DFT results

Task: estimate the r2SCAN+rVV10 result for KTlCaCl4 (I4mm).
Answer: computed band gap 4.77 eV

Task: estimate the r2SCAN with HSE06's shift result for amorphous Hf80Si20 oxide (remark: a learned potential made the glass).
Answer: computed Tauc gap 5.737 eV and refractive index at 633 nm 1.981

Task: estimate the r2SCAN meta-GGA result for CaScNi2P2 (P-3m1).
Answer: wavelength (dip in reflectance) 610 nm and reflectance (dip in reflectance) 39 %

Q: What does r2SCAN meta-GGA give for Y4Al4O11 (P1)?
A: The density is 5.23 g/cm³, the energy above competing phases is 82 meV/atom and the cohesive energy is 6.72 eV/atom.

Task: estimate the HSE06 hybrid DFT result for Ti2BiAs3 (Fmm2).
Answer: density of states within about 0.4 eV of the Fermi level 0.180 states/eV per atom

Q: What does r2SCAN meta-GGA give for CaYPt2Ga4 (Amm2)?
A: The permittivity at 633 nm (ε1) is 0.28 and the permittivity at 633 nm (ε2) is 21.

Task: estimate the r2SCAN meta-GGA result for ZrAu8 (I4/mmm).
Answer: plasma frequency 4.40 eV, rms Fermi velocity 5.29 ×10⁵ m/s, resistivity times mean free path 14.6 ×10⁻¹⁶ Ω m², lowest plasma frequency 4.14 eV, highest plasma frequency 4.89 eV and resistivity times mean free path along best axis 11.9 ×10⁻¹⁶ Ω m²

Q: What does SevenNet-0 (machine-learned potential) give for AgCa2GaTe4 (I-42m)?
A: The shear modulus (Hill average) is 5.99 GPa, the Young's modulus (Hill average) is 16.85 GPa, the elastic constant C11 is 33.72 GPa, the elastic constant C12 is 27.64 GPa, the elastic constant C13 is 26.70 GPa and the elastic constant C33 is 37.85 GPa.

Task: estimate the r2SCAN meta-GGA result for Ti4Ir3PtGe4 (P-43m).
Answer: density of states within about 0.4 eV of the Fermi level 0.968 states/eV per atom, shear modulus (Hill average) 49.61 GPa, Young's modulus (Hill average) 135.9 GPa, highest zone-centre vibration of the computed cell 278.0 cm⁻¹, energy of mixing from TiPtGe and TiIrGe in the F-43m structure -2.056 meV/atom and Poisson's ratio (Hill average) 0.370

Task: estimate the r2SCAN meta-GGA result for VMnNi4 (C2/m).
Answer: field gradient Vzz (V) -1.17 ×10²¹ V/m², field gradient's asymmetry (V) 0.88, quadrupole coupling size (V) 1.48 MHz, highest NQR line (V) 0.290 MHz, field gradient Vzz (Mn) 2.05 ×10²¹ V/m² and field gradient's asymmetry (Mn) 0.30

Task: estimate the r2SCAN+rVV10 result for the (100) surface plane of Cs6CdBr6Cl2 (Fm-3m).
Answer: surface energy 0.15 J/m2

Q: What does r2SCAN meta-GGA give for Pd5AuSn3 (P63/mcm)?
A: The reflectance (450 nm) is 45 %, the reflectance (550 nm) is 51 %, the reflectance (633 nm) is 57 % and the reflectance (650 nm) is 58 %.

Task: estimate the BEEF-vdW result for Sr6AlFeO2 (Fm-3m) (uniaxially strained by -1.5% along [111]).
Answer: density of states within about 0.2 eV of the Fermi level 0.990 states/eV per atom, spin polarisation near the Fermi level -87.68 % and largest spin moment on one atom 2.809 μB

Q: What does r2SCAN meta-GGA give for Sc3Se (I-4)?
A: The mean Bader charge (Sc) is 0.64 e and the mean Bader charge (Se) is -1.87 e.

Task: estimate the HSE06 + SOC result for p-type transport in AuO (C2/c).
Answer: highest power factor over relaxation time (300 K) 18 ×10¹⁰ W/(m K² s), highest power factor over relaxation time (600 K) 34 ×10¹⁰ W/(m K² s) and highest power factor over relaxation time (900 K) 46 ×10¹⁰ W/(m K² s)

Q: What does r2SCAN+rVV10 give for the SrNb4O6 (001) [P4/mmm]/CuCrO2 (1-102) [R-3m] interface (remark: this method failed a lab check: work of separation)?
A: The work of separation is 1.59 J/m².

Task: estimate the HSE06 hybrid DFT result for Ba3Pb2MgO6 (P-3m1).
Answer: computed band gap 2.89 eV

Q: What does r2SCAN meta-GGA give for Fr3Ru2O8 (R-3m)?
A: The electrons per atom (filled shells, Ru 4d) is 5.3, the band centre from the Fermi level (filled shells, Ru 4d) is -6.42 eV, the electrons per atom (filled shells, O 2p) is 4.8 and the band centre from the Fermi level (filled shells, O 2p) is -4.04 eV.

Task: estimate the r2SCAN meta-GGA result for TaRuAl (P-62m).
Answer: density 11.03 g/cm³, mean distance to the nearest neighbour 2.631 Å, lattice constant a 7.266 Å, lattice constant c 3.053 Å and mean distance from the Ru site to its 11 nearest neighbours 2.744 Å

Q: What does r2SCAN+U give for MgFeRhO4 (P4_122)?
A: The largest spin moment within a sphere is 3.76 μB, the mean spin splitting in the top 1 eV of filled states is 0.017 eV, the mean spin splitting in the bottom 1 eV of empty states is 0.020 eV and the best other order less best altermagnet is 3.8 meV per magnetic atom.

Q: What does HSE06 hybrid DFT give for CeSI (Pbca)?
A: The computed least direct gap is 2.78 eV.

Q: What does r2SCAN+rVV10 with HSE06 band edges give for P63mc ZnO(11-20) on Cmcm Ta3N5(001), fit 2?
A: The valence offset (film less substrate) is -1.31 eV and the conduction offset (film less substrate) is -1.02 eV.

Q: What does r2SCAN meta-GGA give for PdCuSn4 (I4/mcm)?
A: The quadrupole coupling size (Cu) is 9.46 MHz, the highest NQR line (Cu) is 4.73 MHz, the field gradient Vzz (Sn) is -2.68 ×10²¹ V/m² and the field gradient's asymmetry (Sn) is 0.93.

Q: What does r2SCAN+rVV10 with HSE06 band edges give for a Se_W center in W2SeS3 (Pm) (crystallographic site 1a located at 0, 0, 0)?
A: The unpaired electrons (charge 0) is 0.00, the unpaired electrons (charge -1) is 1 and the unpaired electrons (charge -2) is 0.00.